First-principles data

FeBi₂ (I4/mcm, No. 140), uudd state; OFR2; density of states within about 0.4 eV of the Fermi level: 0.793 states/eV per atom; largest spin moment on one atom: 2.565 μB
Cu₆ZnO₈ (Fm-3m, No. 225), -1.5% axial strain along [111] at fixed cross-section; DFT-r2SCAN; density of states within about 0.4 eV of the Fermi level: 0.452 states/eV per atom; energy relative to the unstrained cell: 2.022 meV/atom; uniaxial stress, positive in tension: -2.994 GPa
Y₆As₅Bi (C2/m, No. 12); MS-B86bl; density of states within about 0.4 eV of the Fermi level: 0.115 states/eV per atom
Y₄C₂Te (P2₁/m, No. 11), Se_Te defect, 1/4 substitution; DFT-r2SCAN; density of states within about 0.4 eV of the Fermi level: 0.475 states/eV per atom
W₂OF₈ (C2/m, No. 12), +3.6% biaxial strain in (001), no Poisson relaxation; DFT (LDA); density of states within about 0.4 eV of the Fermi level: 0.491 states/eV per atom; energy relative to the unstrained cell: 5.204 meV/atom; mean in-plane stress, positive in tension: 1.448 GPa
CoPtNi₄ (P2/m, No. 10); DFT-PBEsol (remark: doubtful: it relaxed to a cell whose proportions differ from the given one's by over 8%); density of states within about 0.4 eV of the Fermi level: 1.360 states/eV per atom; spin polarisation near the Fermi level: -62.32 %; highest zone-centre vibration of the computed cell: 290.2 cm⁻¹; largest spin moment on one atom: 1.777 μB
Mo6Co7 (R-3m), at 1.5 GPa; DFT-PBEsol; density of states within about 0.4 eV of the Fermi level: 1.174 states/eV per atom; spin polarisation near the Fermi level: -5.06 %; largest spin moment on one atom: 0.961 μB
HfZr₂PtAuNiAl₃ (Imm2, No. 44); DFT-HSE06; density of states within about 0.4 eV of the Fermi level: 0.398 states/eV per atom; energy of mixing from HfZr2Pt2NiAl3 and HfZr2Au2NiAl3 in the Amm2 structure: 11.86 meV/atom
NbS2 (P-6m2), +4.5% shear strain between [11-20] and [1-100]; vdW-DF; density of states within about 0.4 eV of the Fermi level: 0.712 states/eV per atom
PtZn₈ (I4/mmm, No. 139); HISS; density of states within about 0.4 eV of the Fermi level: 0.201 states/eV per atom
ScAu₂Zn (Fm-3m, No. 225), Nb_Sc defect, Nb doping level: 25%; DFT-r2SCAN; density of states within about 0.4 eV of the Fermi level: 0.455 states/eV per atom
HfTi₂Cr₂N₅ (R3m, No. 160), R3m atomic arrangement with 30% mixed pairs; DFT-r2SCAN (remark: not the ground state); density of states within about 0.4 eV of the Fermi level: 0.296 states/eV per atom; spin polarisation near the Fermi level: -7.99 %; largest spin moment on one atom: 2.560 μB
NaGaTe₂ (C2/m, No. 12); DFT (LDA); density of states within about 0.4 eV of the Fermi level: 0.433 states/eV per atom
Ti₄ZnCd (Pmmn, No. 59); DFT-HSE06; density of states within about 0.4 eV of the Fermi level: 0.453 states/eV per atom
TaNb₂Mo₂Rh (I4mm, No. 107); r2SCAN+SOC; density of states within about 0.4 eV of the Fermi level: 0.648 states/eV per atom; energy of mixing from Ta3Mo2Rh and Nb3Mo2Rh in the P4/mmm structure: 1.223 meV/atom
Sc₃SnP₂ (P6₃/mmc, No. 194); DFT (LDA); density of states within about 0.4 eV of the Fermi level: 0.261 states/eV per atom